r2SCAN gives trigonal MgBeAsH (space group P3m1) a conventional cell volume (Z = 1) of 51.98 Å³.